formula  symmetry  case  method  formation energy from the elements [eV/atom]
Cu3 I1 Se1  P1, No. 1  -  r²SCAN+rVV10  -0.1
ordered HfTa$_{0.5}$Nb$_{0.5}$Si  Pma2, No. 28  superlattice with 2/2 periodicity  DFT (PBEsol)  -0.7
Eu3 O6 U1  R$\bar{3}$, No. 148  -  r2SCAN meta-GGA  -3.5
Ag1 Cl4 Li3  R3m, No. 160  -  DFT (PBEsol)  -1.5